| Formula | Symmetry | System | Theory | Result |
|---|---|---|---|---|
| Mg₄TiAg₅ | P4/mmm, tetragonal | - | r2SCAN meta-GGA | magnetic moment per atom 0.11 μ_B/atom |
| ThNi₂Si₂ | I4/mmm, tetragonal | (001) slab, terminated by a half-occupied layer of Th over Si | r2SCAN meta-GGA | E_surf 1.99 J/m2 |
| La₂YTa₂NbO₁₂ | C2/c, monoclinic | - | a learned potential, harmonic, on a structure that the potential relaxed and DFT didn't | lowest zone-center optical phonon frequency (MLIP, imaginary shown as negative) 82 cm⁻¹; ω_max(Γ) (MLIP, no LO-TO splitting) 817 cm⁻¹; lowest phonon frequency at cell-doubling wavevectors from a machine-learning potential (negative if imaginary) 45 cm⁻¹; wavenumber of the largest imaginary mode from a machine-learned force field (written as negative, 0 if absent) 0 cm⁻¹; upper limit of the phonon spectrum predicted by an ML potential 869 cm⁻¹; first moment of the normalised phonon DOS from a machine-learned potential 359 cm⁻¹ |
| PbSc2RuO6 | R3 | +2% biaxial strain in the (0001) plane | SevenNet-l3i5 (machine-learned potential) | lowest q = 0 optical phonon frequency ν_opt (minus sign if imaginary) 78.72 cm⁻¹ |
| WOF₃ | C2/m, monoclinic | - | r²SCAN+U+rVV10 | conduction-band effective mass 0.55 m₀ |
| NaYb(CO₃)F₂ | Pnma, orthorhombic | - | r2SCAN meta-GGA | minimum carbon–oxygen bond distance d_min 1.26 angstrom; minimum ytterbium–fluorine bond distance d_min 2.19 angstrom; minimum sodium–fluorine bond distance d_min 2.32 angstrom |
| PbSnSSe | C2/m | - | DFT (PBEsol) | shear modulus (VRH average) 31.98 GPa; isotropic Young's modulus in the Voigt–Reuss–Hill (VRH) scheme 80.82 GPa; Poisson's ratio νH in the Hill approximation 0.264; isotropic aggregate VP 3.773 km/s; speed of sound (shear waves, polycrystal) 2.138 km/s; Debye temperature from elastic constants 239.2 K |
| SrMg2Zn2Sn2 | R-3m | - | r2SCAN meta-GGA | average net Bader charge per Sr atom 1.37 e; average net Bader charge per Mg atom 1.53 e; average net Bader charge per Zn atom -0.65 e; average net Bader charge per Sn atom -1.56 e |